Computed values

formula & space group & method & result \\
\hline
monoclinic Nb7SSe & C2/m, No. 12 & DFT-r2SCAN & volume of the unit cell (36 atoms) 658.8 Å³; volume per atom 18.30 Å³ \\
rhombohedral CdGe2HgSr4 & R-3m, No. 166 & DFT-PBEsol & unit-cell volume (hexagonal axes) 691.0 Å³; number of formula units Z 3 \\
Rb2Hg3Te4 & Ibam & DFT-r2SCAN & cell volume V (Z = 4) 1366 Å³ \\
hexagonal La2O9Si3 & P6_3/m, No. 176 & DFT-HSE06 & unit cell volume (28 atoms) 413.8 Å³; volume per atom 14.78 Å³ \\
monoclinic CeCs2Pa2Se6 & C2/m, No. 12 & r²SCAN+rVV10 & unit cell volume (Z = 2) 805.4 Å³; volume per atom 36.61 Å³ \\
rhombohedral Al3InP4 & R3m, No. 160 & PET-MAD-S 1.6+D3(BJ) (machine-learned potential) & unit-cell volume (hexagonal axes) 515.0 Å³; number of formula units Z 3 \\
tetragonal Al2F7K & P4/mmm, No. 123 & DFT-r2SCAN & unit cell volume 258.0 Å³; number of atoms in the cell 20 \\
monoclinic CoIrSb2Te2 & P2_1, No. 4 & SevenNet-0 (machine-learned potential) & volume of the conventional unit cell (Z = 2) 262.2 Å³ \\